First-principles data

formula & symmetry & method & result \\
\hline
Ta$_2$TiVC$_4$ & #10 & DFT (PBE) & unit cell volume (8 atoms) 83.15 Å³ \\
YAlSi & #63 & r2SCAN meta-GGA & unit cell volume (12 atoms) 234.8 Å³ \\
MgCrF5 & Immm & r2SCAN+U & unit cell volume 175.1 Å³; number of formula units Z 2 \\
NaAuPbTe$_2$ & #13 & DFT (PBEsol) & unit cell volume 311.6 Å³; number of formula units Z 2; volume per atom 31.16 Å³ \\
TaMo & Fd-3m & DFT-LDA & unit cell volume (Z = 8) 256.7 Å³ \\
GaAl$_3$P$_2$As$_2$ & #25 & GFN1-xTB (tight binding) & unit cell volume (8 atoms) 174.4 Å³ \\
Ba$_2$Ag$_2$S$_2$Se & #12 & HSE06 hybrid DFT & unit cell volume (14 atoms) 406.5 Å³ \\
C$_{24}$H$_{18}$N$_6$O$_2$ & #2 & r2SCAN+rVV10 & unit cell volume (50 atoms) 451.0 Å³ \\
β-HgS & F-43m & DFT-LDA & unit cell volume 196.1 Å³; number of atoms in the cell 8 \\
rock-salt YS & - & HSE06 hybrid DFT & unit cell volume 166.6 Å³; number of atoms in the cell 8 \\
Sr$_2$Pd$_2$Ag & #127 & DFT (PBEsol) & unit cell volume 236.6 Å³; number of formula units Z 2; volume per atom 23.66 Å³ \\
GaSi$_2$HS & #156 & rev-vdW-DF2 & unit cell volume (Z = 1) 96.92 Å³; volume per atom 19.38 Å³ \\